Computed values

formula; space group; observed; method; Voigt–Reuss–Hill shear modulus [GPa]; isotropic Young's modulus in the Voigt–Reuss–Hill (VRH) scheme [GPa]; ν_VRH; polycrystalline longitudinal elastic wave velocity v_l [km/s]; S-wave velocity of the polycrystalline material [km/s]; Debye temperature from elastic constants [K]
ScAlO₃ perovskite; #62; shear modulus = 140 GPa (perovskite, isotropic aggregate), longitudinal speed of sound = 10.08 km/s (perovskite, isotropic aggregate value), transverse speed of sound = 4.86 km/s (polycrystal, bulk density 4.15 g/cm3); SevenNet-0 (machine-learned potential); 107.0; 272.9; 0.276; 9.104; 5.066; 791.5